crystal  space group  theory  r2SCAN electron-phonon coupling constant λ at a doping of 0.1 holes per atom  ω_log (r2SCAN, 0.1 holes/atom) [meV]  r2SCAN-based critical temperature for superconductivity in anisotropic theory under p-type doping of 0.1 holes per atom [K]  r2SCAN T_c for p-type doping of 0.1 holes per atom [K]
Ag2GeTe2S  Cmc21  r2SCAN meta-GGA  0.98  2.7  2.1  2.0